[strained cells' stresses (r2SCAN)] orthorhombic InGa2N3 [Cmc21, #36]: longitudinal modulus C_L as entered in AMSET = 295 GPa
[strained cells' stresses (r2SCAN+rVV10)] tetragonal CdSiSb2 [I-42d, #122]: longitudinal modulus C_L as entered in AMSET = 88 GPa
[strained cells' stresses (r2SCAN+U)] LiAg3Ni2O6 [C2/m], temperature: 600, bands: hse06, carriers: electrons, doping: 19: longitudinal modulus C_L as entered in AMSET = 213 GPa
[strained cells' stresses (r2SCAN+rVV10)] tetragonal Zr2Ni2InBi [I-42d, #122], temperature: 900, bands: hse06, carriers: electrons, doping: 19: longitudinal modulus C_L as entered in AMSET = 222 GPa
[strained cells' stresses (r2SCAN)] tetragonal Cu2CdSiS4 [I-42m, #121], temperature: 600, bands: hse06, carriers: holes, doping: 21: longitudinal modulus C_L as entered in AMSET = 123 GPa
[strained cells' stresses (r2SCAN+rVV10)] tetragonal Zn3BeTe4 [I-42m, #121], temperature: 900, bands: hse06, carriers: electrons, doping: 19: longitudinal modulus C_L as entered in AMSET = 93 GPa
[strained cells' stresses (r2SCAN)] GaAl3As4 [P-43m]: longitudinal modulus C_L as entered in AMSET = 136 GPa